DFT results

When SrGdAuTe3 (Cmcm) is calculated with r2SCAN+rVV10, the unit cell volume is 730.1 Å³ and the number of formula units Z is 4.
We ran AM05 on RhNiSb (P4/nmm) and found that its cell volume (6 atoms) is 89.70 Å³ and its volume per atom is 14.95 Å³.
When MnCo4In3 (C2/m) is calculated with r²SCAN, the conventional cell volume is 228.7 Å³, the number of formula units Z is 2 and the volume per atom is 14.29 Å³.
We ran MACE-MPA-0 (machine-learned potential) on Sn2Si6GeC7 (Imm2) and found that its unit cell volume is 420.8 Å³, its number of atoms in the cell is 32 and its volume per atom is 13.15 Å³.
We ran r²SCAN on FeRhAs6 (C2/m) and found that its cell volume is 593.0 Å³ and its number of formula units Z is 4.
When CaLu2Ru (P4/mmm) is calculated with PET-OMat-S (machine-learned potential), the unit-cell volume is 106.3 Å³ and the number of atoms in the cell is 4.
We ran HSEsol on cubic Y2O3 and found that its cell volume (Z = 16) is 1162 Å³.
When CsCaInBr6 (P312) is calculated with r2SCAN+rVV10, the cell volume is 357.0 Å³ and the number of formula units Z is 1.
When CuAg2C3N3Se3 (Cm) is calculated with LDA, the volume of the unit cell (24 atoms) is 521.3 Å³ and the volume per atom is 21.72 Å³.
When Pt3Au6ZnHg2 (Cmm2) is calculated with HSE06, the unit cell volume (24 atoms) is 412.9 Å³.
We ran revTPSS on AgGaTe2O8 (C2/m) and found that its unit cell volume (24 atoms) is 355.8 Å³.
We ran HSEsol on Nb4N3 (Fmmm) and found that its unit cell volume (Z = 4) is 321.3 Å³ and its volume per atom is 11.48 Å³.
We ran r2SCAN+rVV10 on NbV3Sb4O20 (P2) and found that its cell volume V (Z = 1) is 345.5 Å³.
We ran HSE06 on Ru2CoSi (F-43m) and found that its unit cell volume (Z = 4) is 208.4 Å³ and its volume per atom is 13.02 Å³.
When Cu2SnTe3 (Cmc21) is calculated with PBEsol, the volume of the conventional unit cell is 672.9 Å³ and the number of formula units Z is 4.
We ran r²SCAN on KCrH3 (P63/mmc) and found that its unit cell volume is 151.5 Å³, its number of formula units Z is 2 and its volume per atom is 15.15 Å³.